Computed values

In2IrY5 [Pnma, #62] by r2SCAN -> formation energy relative to the convex hull 0.0 meV atom⁻¹, E_coh per atom 4.73 eV per atom, density of states at the Fermi level 0.53 per eV per atom, γ_band 10.00 mJ/(mol K²), crystallographic density Dx 6.59 g/cm3, ΔEf with SOC -0.660 eV per atom
Pd2Pt3 [P-3m1, #164], lattice fixed to that of Pt3Au2 by PBEsol+DMFT -> electronic specific heat coefficient Cel/T 23.735 mJ/(mol K²)
Al5CoPt4 [P4/mmm, #123], lattice fixed to that of Rh4CoAl5 by PBEsol+DMFT -> electronic specific heat coefficient Cel/T 11.33 mJ/(mol K²)
NbW2S4 [C2/m] by PBEsol+DMFT -> electronic specific heat coefficient Cel/T 8.673 mJ/(mol K²)
Zn3Au2 [P-3m1, #164] by r2SCAN -> formation energy relative to the convex hull 0.0 meV atom⁻¹, E_coh per atom 2.46 eV per atom, density of states at the Fermi level 0.29 per eV per atom, γ_band 3.45 mJ/(mol K²), crystallographic density Dx 11.41 g/cm3, ΔEf with SOC -0.227 eV per atom
4M-YSeF by r2SCAN -> vibrational entropy S_vib at T = 50 K 9.9 J/(mol K), vibrational entropy S_vib at T = 100 K 32.4 J/(mol K), vibrational entropy S_vib at T = 200 K 69.9 J/(mol K), vibrational entropy S_vib at T = 298 K 96.3 J/(mol K), vibrational entropy S_vib at T = 600 K 146.1 J/(mol K), vibrational entropy S_vib at T = 1000 K 183.9 J/(mol K)
BaAgSb2 [P4/nmm] by r2SCAN+rVV10 -> formation energy relative to the convex hull 87 meV atom⁻¹, E_coh per atom 3.37 eV per atom, density of states at the Fermi level 0.77 per eV per atom, γ_band 7.24 mJ/(mol K²), crystallographic density Dx 6.65 g/cm3, ΔEf with SOC -0.627 eV per atom
Si-B-O-N glass (cation ratio Si:B = 58:42, N/(N+O) = 0.18) by r2SCAN+rVV10 (remark: a learned potential made the glass) -> S_vib(300 K) 1.53 k_B per atom, zero-point energy 116 meV atom⁻¹
AgLuTe2 [P3m1, #156] by r2SCAN, harmonic -> upper-to-lower edge frequency ratio of the lowest phonon band gap (r2SCAN, 1 if no gap) 1, zero-point energy (r2SCAN) 16.8 meV atom⁻¹, r²SCAN-calculated S_vib at 298 K 196.8 J/(mol K)
ScInAl2N4 [P2/m] by r2SCAN -> lowest Γ-point phonon frequency excluding acoustic modes (imaginary reported as negative) 156.1 cm-1, direction-averaged CLTE at room temperature 8.149 ppm/K, mean Gruneisen parameter ⟨γ⟩ (300 K) 1.882, Cp at room temperature 148.48 J/(mol K), S(298.15 K) 120.24 J/(mol K)
V2CuO6 [P-1, #2] by r2SCAN -> vibrational entropy S_vib at T = 50 K 12.6 J/(mol K), vibrational entropy S_vib at T = 100 K 43.2 J/(mol K), vibrational entropy S_vib at T = 200 K 109.8 J/(mol K), vibrational entropy S_vib at T = 298 K 167.4 J/(mol K), vibrational entropy S_vib at T = 600 K 297.0 J/(mol K), vibrational entropy S_vib at T = 1000 K 404.1 J/(mol K)
Cu6Sn5 with silver occupying 1 out of 12 copper sites by r2SCAN -> volume change on formation from the elements -5.30 %, energy of formation ΔEf -0.0290 eV/atom, formation energy relative to competing phases 0.019 eV/atom
InCo3B [Pm-3m, #221] by r2SCAN -> formation energy relative to the convex hull 149 meV atom⁻¹, E_coh per atom 4.52 eV per atom, density of states at the Fermi level 0.38 per eV per atom, γ_band 4.55 mJ/(mol K²), crystallographic density Dx 8.71 g/cm3
Ni5Ir [P4/mmm] by r2SCAN -> formation energy relative to the convex hull 57 meV atom⁻¹, E_coh per atom 5.01 eV per atom, density of states at the Fermi level 1.19 per eV per atom, γ_band 16.86 mJ/(mol K²), crystallographic density Dx 11.86 g/cm3, ΔEf with SOC 0.045 eV per atom
Ti2Sn [P63/mmc] by PET-OMAD-S (machine-learned potential) -> lowest Γ-point phonon frequency excluding acoustic modes (imaginary reported as negative) 51.74 cm-1, direction-averaged CLTE at room temperature 13.32 ppm/K, linear thermal expansion coefficient perpendicular to the c axis at room temperature 11.32 ppm/K, linear thermal expansivity along c at room temperature 17.34 ppm/K, mean Gruneisen parameter ⟨γ⟩ (300 K) 2.080, Cp at room temperature 71.52 J/(mol K)
Ag2MgGe [P4/mmm, #123] by r2SCAN -> formation energy relative to the convex hull 100 meV atom⁻¹, E_coh per atom 2.86 eV per atom, density of states at the Fermi level 0.29 per eV per atom, γ_band 2.68 mJ/(mol K²), crystallographic density Dx 7.40 g/cm3
Ga3RhLa3 [C2/m, #12] by r2SCAN -> formation energy relative to the convex hull 46 meV atom⁻¹, E_coh per atom 4.42 eV per atom, density of states at the Fermi level 0.71 per eV per atom, γ_band 11.76 mJ/(mol K²), crystallographic density Dx 6.89 g/cm3
LaRuSiO5 [C2/c] by PET-OMat, harmonic, at constant volume, on a structure that the potential relaxed and DFT didn't -> harmonic heat capacity at 298 K by a learned potential 146.4 J/(mol K)
Lu3MgC [Pm-3m, #221] by r2SCAN -> lowest Γ-point phonon frequency excluding acoustic modes (imaginary reported as negative) 77.71 cm-1, direction-averaged CLTE at room temperature 7.525 ppm/K, mean Gruneisen parameter ⟨γ⟩ (300 K) 1.045, Cp at room temperature 118.65 J/(mol K), S(298.15 K) 181.15 J/(mol K)
ScZrRhCu [F-43m] by r2SCAN -> formation energy relative to the convex hull 58 meV atom⁻¹, E_coh per atom 5.32 eV per atom, density of states at the Fermi level 0.70 per eV per atom, γ_band 6.64 mJ/(mol K²), crystallographic density Dx 7.31 g/cm3
Ta0.7Si0.3Ox glass by r2SCAN+rVV10 (remark: a learned potential made the glass) -> S_vib(300 K) 2.24 k_B per atom, zero-point energy 80.8 meV atom⁻¹
Mn2Ti4N [Fd-3m, #227], double counting: fixed, bands: r2scan, kelvin: 600 by r2SCAN+DMFT at 600 K with a fixed double counting -> magnetic-ion share of the DMFT DOS at the gap edge where that share is smaller (0 if gapless or if a wide band sets the gap) 0.00 %, electronic heat capacity coefficient by DMFT 21.7 mJ/(mol K²)
PtY2N2 [I4/mmm, #139] by r2SCAN -> vibrational entropy S_vib at T = 50 K 11.5 J/(mol K), vibrational entropy S_vib at T = 100 K 38.5 J/(mol K), vibrational entropy S_vib at T = 200 K 88.0 J/(mol K), vibrational entropy S_vib at T = 298 K 126.5 J/(mol K), vibrational entropy S_vib at T = 600 K 205.5 J/(mol K), vibrational entropy S_vib at T = 1000 K 267.0 J/(mol K)
VNb2TaN4 [P-6m2, #187], (11-20) face, 7.2 Å thick layer by PBEsol+DMFT -> electronic specific heat coefficient Cel/T 16.344 mJ/(mol K²)
GdRhPO [P4/nmm] by r2SCAN -> formation energy relative to the convex hull 0.0 meV atom⁻¹, E_coh per atom 6.13 eV per atom, density of states at the Fermi level 0.38 per eV per atom, γ_band 3.56 mJ/(mol K²), crystallographic density Dx 8.00 g/cm3
YSc3Zn4 [P4/mmm] by r2SCAN -> formation energy relative to the convex hull 14 meV atom⁻¹, E_coh per atom 3.15 eV per atom, density of states at the Fermi level 0.82 per eV per atom, γ_band 15.52 mJ/(mol K²), crystallographic density Dx 5.16 g/cm3
Si-Al-Zr-B-O-N glass (cation ratio Si:Al:Zr:B = 57:24:10:9, N/(N+O) = 0.16) by r2SCAN+rVV10 (remark: a learned potential made the glass) -> S_vib(300 K) 1.67 k_B per atom, zero-point energy 101 meV atom⁻¹
BaZnCl4 [Pbcn] by r2SCAN+rVV10 -> vibrational entropy S_vib at T = 50 K 40.2 J/(mol K), vibrational entropy S_vib at T = 100 K 97.8 J/(mol K), vibrational entropy S_vib at T = 200 K 181.2 J/(mol K), vibrational entropy S_vib at T = 298 K 236.4 J/(mol K), vibrational entropy S_vib at T = 600 K 338.4 J/(mol K), vibrational entropy S_vib at T = 1000 K 414.0 J/(mol K)
FeWV2 [P4/mmm, #123] by r2SCAN -> formation energy relative to the convex hull 54 meV atom⁻¹, E_coh per atom 5.54 eV per atom, density of states at the Fermi level 0.64 per eV per atom, γ_band 6.00 mJ/(mol K²), crystallographic density Dx 10.44 g/cm3, ΔEf with SOC -0.039 eV per atom
LaSi3N5 [P212121] by first-order quasi-harmonic phonons in HSE06 (with r2SCAN's k-mesh correction) -> HSE06 direction-averaged linear CTE at room temperature 3.9 ppm/K, HSE06 average coefficient of linear thermal expansion between 300 and 1000 K 5.2 ppm/K, average Grüneisen parameter at room temperature (HSE06) 0.96, HSE06-calculated thermal pressure slope αV·KT at room temperature 2.02 MPa/K, HSE06-calculated bulk modulus in the Reuss approximation at room temperature 172.4 GPa, constant-pressure heat capacity Cp at room temperature (HSE06) 135.9 J/(mol K)
V2O2F3 [P-1] by r2SCAN+U -> Cv(50 K) 11.9 J/(mol K), Cv(100 K) 48.3 J/(mol K), Cv(200 K) 107.1 J/(mol K), Cv(298 K) 135.8 J/(mol K), Cv(600 K) 163.1 J/(mol K), Cv(1000 K) 170.1 J/(mol K)
CrHfAs2 [P-3m1, #164] by r2SCAN -> formation energy relative to the convex hull 0.0 meV atom⁻¹, E_coh per atom 4.68 eV per atom, density of states at the Fermi level 0.35 per eV per atom, γ_band 3.28 mJ/(mol K²), crystallographic density Dx 8.54 g/cm3, ΔEf with SOC -0.783 eV per atom